First-principles data

We ran r2SCAN+rVV10 on Au2 Sn1 Te3 (P$\bar{3}$m1, #164) and found that its cell volume per atom is 26 A^3/atom. We ran r2SCAN meta-GGA on As1 Ga1 O1 Sr1 (P6$_{3}$mc, #186) and found that its cell volume per atom is 21 A^3/atom. We ran MACE-MPA-0 (machine-learned potential) on Ag1 In1 S1 Te1 (R3m, #160) and found that its cell volume per atom is 30 A^3/atom. When Ge2 Pt2 Sr1 (P4/nmm, #129) is calculated with r2SCAN meta-GGA, the cell volume per atom is 20 A^3/atom.